Simulation summary

When C16Hf7N32Ti (No. 5) is calculated with r²SCAN, harmonic, the ratio of the frequencies just above and just below the lowest phonon gap in r2SCAN (1 for a gapless spectrum) is 1.02, the vibrational zero-point energy at the r²SCAN level is 112.9 meV atom⁻¹ and the vibrational contribution to the entropy at 298 K using the r²SCAN functional is 1014 J/(mol K).
When In2OY4 (No. 139) (element: O) is calculated with r²SCAN, harmonic, the ratio of the frequencies just above and just below the lowest phonon gap in r2SCAN (1 for a gapless spectrum) is 1.49, the vibrational zero-point energy at the r²SCAN level is 27.6 meV atom⁻¹, the vibrational contribution to the entropy at 298 K using the r²SCAN functional is 269.5 J/(mol K), the oxygen phonon band centre ωav (r2SCAN) is 318 1/cm, the ⟨F⟩_O (r²SCAN) is 115 N/m and the one-dimensional root-mean-square displacement of oxygen at 0 K from r2SCAN is 0.0832 angstrom.
We ran r²SCAN, harmonic on La2ScZrN4 (P2/m) and found that its ratio of the frequencies just above and just below the lowest phonon gap in r2SCAN (1 for a gapless spectrum) is 1, its vibrational zero-point energy at the r²SCAN level is 52.0 meV atom⁻¹ and its vibrational contribution to the entropy at 298 K using the r²SCAN functional is 185.6 J/(mol K).
We ran r²SCAN+rVV10, harmonic on Cu2Hg2Se5Sn (No. 5) and found that its ratio of the frequencies just above and just below the lowest phonon gap in r2SCAN (1 for a gapless spectrum) is 1.09, its vibrational zero-point energy at the r²SCAN level is 23.1 meV atom⁻¹ and its vibrational contribution to the entropy at 298 K using the r²SCAN functional is 437 J/(mol K).